Calculated properties

tetragonal Y5LiIn4 (space group P4/mmm) by r2SCAN → density of states within about 0.2 eV of the Fermi level 0.638 states/eV per atom
triclinic Cu2Mg(PO4)2 (space group P1), T = 300 K by r2SCAN → median free path (heat carriers) 47 nm, median speed (heat carriers) 3.1 km/s, median lifetime (heat carriers) 12 ps
V5W2Cr (space group I4/mmm) by r2SCAN → nearest neighbours (V–Cr) 2.58 Å, nearest neighbours (V–V) 2.58 Å, nearest neighbours (V–W) 2.63 Å
monoclinic Cs4HBr2F (space group P2/m) by r2SCAN+rVV10 → calculated band gap 3.55 eV
orthorhombic BaYCuSe3 (space group Cmcm) by r2SCAN+rVV10 → density 5.71 g/cm³, energy above competing phases -60 meV/atom, cohesive energy 4.98 eV/atom
Cu3PO4 (space group P-43m) by HSE06+SOC → undoped Seebeck coefficient (600 K) -628 μV/K, undoped Seebeck coefficient (900 K) -446 μV/K
Ag4IrCu (space group I422) by BEEF-vdW → lowest optical phonon at the zone centre (negative if imaginary) 45.96 cm⁻¹
Ba4Sb2N (space group I4/mmm) by r2SCAN+rVV10 → permittivity at 633 nm (ε1) 9.4, permittivity at 633 nm (ε2) 2.4
InP (110) (F-43m) on top of Sb2Se3 (100) (Pnma), fit 2 by r2SCAN+rVV10 with HSE06 band edges → valence offset (film less substrate) 0.143 eV, conduction offset (film less substrate) 0.184 eV
orthorhombic HfPtCu (space group Cmcm) by r2SCAN → nearest neighbours (Cu–Cu) 2.56 Å, nearest neighbours (Pt–Cu) 2.66 Å, nearest neighbours (Hf–Pt) 2.71 Å
Fr2MnF6 (space group Fm-3m) by r2SCAN+U → Curie Weiss temperature -0.71 K
tetragonal LiNdTiO4 (space group P4/nmm) by r2SCAN → bulk over shear modulus 2.14, longitudinal sound speed 6.47 km/s, transverse sound speed 3.47 km/s, mean sound speed 3.88 km/s, Debye temperature 505 K, minimum lattice thermal conductivity 1.4 W/(m K)